Conduction-band electrons in rhombohedral lithium chromate (space group R-3) was studied in r2SCAN + SOC (remark: The electrons are so heavy that they may hop rather than move in bands, which the calculation assumes), where its Seebeck coefficient at 600 K and a carrier concentration of 1e+18 cm⁻³ equals -863 uV/K, its Seebeck coefficient at 600 K and a carrier concentration of 1e+19 cm⁻³ equals -664 uV/K, its Seebeck coefficient at 600 K and a carrier concentration of 1e+20 cm⁻³ equals -466 uV/K and its Seebeck coefficient at 600 K and a carrier concentration of 1e+21 cm⁻³ equals -267 uV/K. Within HSE06 + SOC, conduction-band electrons in monoclinic CuInMo2O8 (space group C2/c) is found to have a Seebeck coefficient at 600 K and a carrier concentration of 1e+18 cm⁻³ of -704 uV/K, a Seebeck coefficient at 600 K and a carrier concentration of 1e+19 cm⁻³ of -506 uV/K, a Seebeck coefficient at 600 K and a carrier concentration of 1e+20 cm⁻³ of -308 uV/K and a Seebeck coefficient at 600 K and a carrier concentration of 1e+21 cm⁻³ of -122 uV/K. Within HSE06 + SOC, holes in clinopyroxene ZnSiO3 (space group C2/c) is found to have a Seebeck coefficient at 600 K and a carrier concentration of 1e+18 cm⁻³ of 817 uV/K, a Seebeck coefficient at 600 K and a carrier concentration of 1e+19 cm⁻³ of 618 uV/K, a Seebeck coefficient at 600 K and a carrier concentration of 1e+20 cm⁻³ of 421 uV/K and a Seebeck coefficient at 600 K and a carrier concentration of 1e+21 cm⁻³ of 230 uV/K. Conduction-band electrons in orthorhombic RbKS (space group Pnma) was studied in HSE06 + SOC, where its Seebeck coefficient at 600 K and a carrier concentration of 1e+18 cm⁻³ equals -435 uV/K, its Seebeck coefficient at 600 K and a carrier concentration of 1e+19 cm⁻³ equals -242 uV/K and its Seebeck coefficient at 600 K and a carrier concentration of 1e+20 cm⁻³ equals -86 uV/K.